DFT results

With DFT (PBE), we obtain for Y$_{11}$Co$_{4}$Bi$_{9}$ (Cmmm) a cell volume V (48 atoms) of 1233 Å³.
With r2SCAN+U, we obtain for Na$_{4}$Cu$_{2}$Co$_{2}$O$_{5}$ (P4$_{2}$/mnm) a cell volume V (26 atoms) of 349.2 Å³ and a volume per atom of 13.43 Å³.
With PBEsol+D3(BJ), we obtain for MgAg2GeS4 (I-4) a cell volume V of 338.5 Å³ and a number of formula units Z of 2.
With DFT (PBEsol), we obtain for Zr$_{4}$In$_{2}$BN (P$\bar{3}$m1) a cell volume V of 145.1 Å³ and a number of formula units Z of 1.
Calculations on CuAlSiSe$_{4}$ (I$\bar{4}$) with hybrid DFT (HSE06) yield a cell volume V (Z = 2) of 320.6 Å³ and a volume per atom of 22.90 Å³.
Calculations on Pb$_{2}$CdBr$_{6}$ (P$\bar{3}$) with r2SCAN+rVV10 yield a cell volume V of 281.2 Å³ and a number of atoms in the cell of 9.
With MACE-MPA-0 (machine-learned potential), we obtain for HfZr$_{3}$O$_{8}$ (P1) a cell volume V of 146.1 Å³ and a number of formula units Z of 1.
Calculations on BiSbSe$_{3}$ (R3m) with r2SCAN+rVV10 yield a cell volume V (hexagonal axes, 15 atoms) of 422.6 Å³.
Calculations on SbOBr (P4/nmm) with DFT-LDA yield a cell volume V (Z = 2) of 112.7 Å³.
Calculations on Ti$_{3}$TaNb$_{2}$W$_{3}$Al$_{3}$ (Cmm2) with PET-OMAD-S (machine-learned potential) yield a cell volume V of 388.0 Å³ and a number of formula units Z of 2.
Calculations on In$_{3}$Al$_{2}$N$_{4}$Sb (R3m) with DFT (PBEsol) yield a cell volume V (hexagonal axes) of 493.0 Å³ and a number of atoms in the cell of 30.
Calculations on CaBiBr$_{2}$ (R$\bar{3}$m) with rev-vdW-DF2 yield a cell volume V (hexagonal axes) of 833.3 Å³, a number of formula units Z of 6 and a volume per atom of 34.72 Å³.
Calculations on SrZn$_{2}$Bi$_{2}$ (C2/m) with HSE12s yield a cell volume V of 295.8 Å³ and a number of formula units Z of 2.
Calculations on Ga$_{3}$AlN$_{2}$P$_{2}$ (Cmm2) with PET-OMAD-S (machine-learned potential) yield a cell volume V of 243.4 Å³, a number of formula units Z of 2 and a volume per atom of 15.21 Å³.
With SCAN, we obtain for InTe (P6$_{3}$/mmc) a cell volume V (Z = 2) of 121.2 Å³.
With DFT (r2SCAN), we obtain for La$_{6}$Cu$_{3}$Ni (Amm2) a cell volume V of 535.2 Å³, a number of formula units Z of 2 and a volume per atom of 26.76 Å³.
Calculations on InAl$_{3}$P$_{3}$Sb (R3m) with DFT (PBEsol) yield a cell volume V (hexagonal axes) of 567.7 Å³ and a number of formula units Z of 3.
With DFT (r2SCAN), we obtain for CaTa$_{2}$N$_{4}$ (Ama2) a cell volume V of 336.3 Å³ and a number of formula units Z of 4.
Calculations on filled beta-Mn-type Mo$_{3}$Ni$_{2}$N with DFT (r2SCAN) yield a cell volume V of 288.7 Å³ and a number of formula units Z of 4.
With DFT (r2SCAN), we obtain for Au$_{5}$Zn (P$\bar{6}$2m) a cell volume V (6 atoms) of 103.4 Å³.
Calculations on MnFeAl$_{4}$ (P4/mmm) with DFT (r2SCAN) yield a cell volume V of 79.98 Å³ and a number of atoms in the cell of 6.
Calculations on NbP (I41md) with DFT (PBE) yield a cell volume V (Z = 4) of 127.8 Å³.
Calculations on Mn$_{3}$Cu (C2/m) with DFT (r2SCAN) yield a cell volume V of 110.2 Å³ and a number of atoms in the cell of 8.
Calculations on SrAlTaO$_{5}$ (C2/c) with hybrid DFT (HSE06) yield a cell volume V of 415.4 Å³ and a number of formula units Z of 4.
Calculations on ZrCo$_{5}$P$_{2}$ (Immm) with DFT (r2SCAN) yield a cell volume V (16 atoms) of 187.8 Å³.
With PET-MAD-S 1.6 (machine-learned potential), we obtain for YZrCd2 (P4/mmm) a cell volume V of 94.88 Å³ and a number of atoms in the cell of 4.
With DFT (PBEsol), we obtain for Sc2InAl3N6 (P31m) a cell volume V (Z = 1) of 149.9 Å³.
Calculations on Rb3Th2Cl9 (R-3c) with r2SCAN+rVV10 yield a cell volume V (hexagonal axes, 84 atoms) of 2550 Å³.
With r2SCAN+rVV10, we obtain for Sr$_{3}$MgO (Pm$\bar{3}$m) a cell volume V of 147.3 Å³ and a number of formula units Z of 1.
With DFT (r2SCAN), we obtain for Mg$_{3}$Y$_{6}$Cu$_{2}$Ni (Cmmm) a cell volume V (Z = 2) of 578.9 Å³.
Calculations on B$_{2}$CS (Pna2$_{1}$) with DFT (r2SCAN) yield a cell volume V of 141.6 Å³, a number of formula units Z of 4 and a volume per atom of 8.850 Å³.
With EAM (force field), we obtain for CoPt$_{2}$Ni (P4/mmm) a cell volume V of 50.99 Å³, a number of formula units Z of 1 and a volume per atom of 12.75 Å³.